Within r2SCAN+rVV10, trigonal CuScS2 (space group P3m1, no. 156) is found to have a ΔH_f of -1.50 eV atom⁻¹.
Within r2SCAN+rVV10, orthorhombic Sc5Sb4Te (space group Immm, no. 71) is found to have a ΔH_f of -1.19 eV atom⁻¹.
Tc3Pd (space group P63/mmc) was studied in r²SCAN, where its ΔH_f equals -0.09 eV atom⁻¹.
MgCd2Zn3Se6 (space group P3m1) was studied in HSE, where its ΔH_f equals -0.90 eV atom⁻¹.
Within SevenNet-l3i5 (machine-learned potential), rhombohedral Nb2TiTa2C5 (space group R3m, no. 160) is found to have a ΔH_f of -0.66 eV atom⁻¹.
trigonal KBaBiI6 (space group P312, no. 149) was studied in r2SCAN+SOC, where its ΔH_f equals -1.39 eV atom⁻¹.
monoclinic MgSn5N4 (space group P2/m, no. 10) was studied in r2SCAN+rVV10, where its ΔH_f equals -0.10 eV atom⁻¹.
Within r2SCAN+U, monoclinic Na5MoO5 (space group C2/m, no. 12) is found to have a ΔH_f of -1.81 eV atom⁻¹.
Within RPA@PBEsol, AlB2-type CrB2 (space group P6/mmm) (remark: doubtful: it includes the strain energy of another functional's geometry) is found to have a ΔH_f of -0.31 eV atom⁻¹. When it is measured, the formation enthalpy is -31 kcal/mol (C32, hexagonal).
Within r²SCAN, hexagonal CaPd3Sn2 (space group P6/mmm, no. 191) is found to have a ΔH_f of -0.65 eV atom⁻¹.
Within r2SCAN+D3(BJ), monoclinic Bi3AsS2Se4 (space group Cm, no. 8) is found to have a ΔH_f of -0.37 eV atom⁻¹.
triclinic TlInP2Se6 (space group P-1, no. 2) was studied in BEEF-vdW, where its ΔH_f equals -0.29 eV atom⁻¹.
tetragonal Mn3Pd12Ag (space group P4/mmm, no. 123) was studied in r²SCAN, where its ΔH_f equals -0.28 eV atom⁻¹.
trigonal Al2VS4 (space group P-3m1, no. 164) was studied in r2SCAN+rVV10, where its ΔH_f equals -1.27 eV atom⁻¹.
Within PET-OMat-S (machine-learned potential), Hf2RuGe2 (space group P4/mbm) is found to have a ΔH_f of -0.67 eV atom⁻¹.
trigonal TlCrTeO6 (space group P-31c, no. 163) was studied in r²SCAN, where its ΔH_f equals -1.42 eV atom⁻¹.
Within r2SCAN+U, rhombohedral CoHfF6 (space group R-3, no. 148) is found to have a ΔH_f of -3.43 eV atom⁻¹.
triclinic LuWO4 (space group P-1, no. 2) was studied in r2SCAN+U, where its ΔH_f equals -2.86 eV atom⁻¹.
Within SCAN+rVV10, rhombohedral In3VO7 (space group R3m, no. 160) (remark: doubtful: it includes the strain energy of another functional's geometry) is found to have a ΔH_f of -2.07 eV atom⁻¹.
Within DFT-LDA, tetragonal RuRhAu2 (space group I-4m2, no. 119) is found to have a ΔH_f of 0.35 eV atom⁻¹.
orthorhombic YGe2 (space group Cmcm, no. 63) was studied in BEEF-vdW, where its ΔH_f equals -0.60 eV atom⁻¹.
monoclinic C12H2F8N2S4 (space group P2_1/c, no. 14) was studied in r2SCAN+rVV10, where its ΔH_f equals -0.48 eV atom⁻¹.
Within r2SCAN+rVV10, cubic CrSeBr (space group F-43m, no. 216) is found to have a ΔH_f of -0.94 eV atom⁻¹.
Within r²SCAN, hexagonal Zr6AlAs2 (space group P-62m, no. 189) is found to have a ΔH_f of -0.83 eV atom⁻¹.
LiMgPO4 (space group Pnma) was studied in B3LYP, where its ΔH_f equals -2.77 eV atom⁻¹.
Within r2SCAN+rVV10, orthorhombic Li4GeS4 (space group Pnma, no. 62) is found to have a ΔH_f of -1.21 eV atom⁻¹.
orthorhombic LaYGa2 (space group Amm2, no. 38) was studied in PBEsol+SOC (remark: doubtful: it includes the strain energy of another functional's geometry), where its ΔH_f equals -0.62 eV atom⁻¹.
hexagonal LaMg2Ga6 (space group P6/mmm, no. 191) was studied in r²SCAN, where its ΔH_f equals -0.28 eV atom⁻¹.
monoclinic ScGaO3 (space group C2/c, no. 15) was studied in r²SCAN, where its ΔH_f equals -2.97 eV atom⁻¹.
defect pyrochlore AgSbO3 was studied in PBE+D3, where its ΔH_f equals -0.98 eV atom⁻¹.
tetragonal La2Ir4GaPb3 (space group P-4m2, no. 115) was studied in GGA-PBEsol, where its ΔH_f equals -0.22 eV atom⁻¹.
Within MACE-MPA-0 (machine-learned potential), hexagonal Mo2Ru3Ni (space group P-6m2, no. 187) is found to have a ΔH_f of 0.08 eV atom⁻¹.